Computed values

Task: estimate the r²SCAN result for HfAs2O7 [P21/c].
Answer: calculated least direct gap with spin-orbit coupling 4.99 eV

Task: estimate the r2SCAN+U result for Ga4 Li1 O8 V1 [#12].
Answer: nearest neighbours (Ga–O) 1.86 Å, nearest neighbours (V–O) 1.98 Å and nearest neighbours (Li–O) 2.05 Å